Cd₃SnP₂S₂ in P4/mmm was studied in r2SCAN+rVV10, where its total magnetization per formula unit equals 0.00 μ_B. CoPt₃Se₈ in P-3m1 was studied in r2SCAN+rVV10, where its magnetic moment per formula unit equals 0.00 μB. SrReO₃ in C2/m was studied in r2SCAN meta-GGA, where its net moment equals 0.00 μB/formula unit. Co3AlS4 in I-42m was studied in r2SCAN meta-GGA (remark: another spin order may be lower), where its total spin moment per formula unit equals 8.0 μB. Within r2SCAN meta-GGA, Mn₂CuAlSi₃ in I4mm is found to have a magnetic moment of 0.00 μB/formula unit. Ag3Mn3VS8 in R-3m was studied in r2SCAN meta-GGA, where its total magnetic moment equals 13.00 μB per formula unit. Within r2SCAN meta-GGA, MnGa₆ in P2₁/m is found to have a magnetic moment of 0.00 μB per formula unit. Zn₁₆PdTi₁₅O₄₈ in R3 was studied in r2SCANh, where its net magnetic moment equals 0.00 μB/formula unit. Within r2SCAN meta-GGA, Ni₂GaSb₂ in P-3m1 is found to have a total spin moment of 0.00 μB/formula unit. Within r2SCAN+rVV10, BaGa2B2O7 in Cmcm is found to have a net moment per formula unit of 0.00 μB. SrTlVO₄ in P2₁2₁2₁ was studied in PBE+U, where its total magnetic moment equals 0.00 μB/formula unit. Within r2SCAN+SOC, Cr4Fe in I4/m (remark: another spin order may be lower) is found to have a total magnetic moment per formula unit of 2.38 μB. Within HISS, FeCo2Pt5 in Cmmm (remark: another spin order may be lower) is found to have a net moment per formula unit of 9.93 μB. Mn2CoAuSb2 in R3m was studied in DFT (PBEsol) (remark: another spin order may be lower), where its total magnetization per formula unit equals 8.02 μ_B. Within r2SCAN meta-GGA, Cs₂CdF₄ in I4/mmm is found to have a net magnetic moment of 0.00 μB/formula unit. Within r2SCAN meta-GGA, Nb₂GaN in P6₃/mmc is found to have a magnetic moment per formula unit of 0.00 μB.